We ran r²SCAN+rVV10 with HSE06 band edges on a S antisite on the Mo site in 2H-MoSeS in P6_3mc (remark: further charges may be stable) and found that its (1-/0) level relative to the valence band maximum is 0.75 eV, its (1-/0) level's depth below the conduction band minimum is 0.61 eV, its (2-/1-) level relative to the valence band maximum is 1.30 eV and its (2-/1-) level's depth below the conduction band minimum is 0.06 eV.
When the YCrO3(001) [Pnma]/Sb2S3(100) [Pnma] heterojunction is calculated with r²SCAN+rVV10 with HSE06 band edges, the valence band step from Sb2S3 to YCrO3 is -0.542 eV and the conduction band step from Sb2S3 to YCrO3 is 2.11 eV.